Computed values

DFT-r2SCAN gives Ga₅Au₃Y₂ (space group P4̄m2, No. 115) a resistivity times mean free path along worst axis of 21.8 ×10⁻¹⁶ Ω m².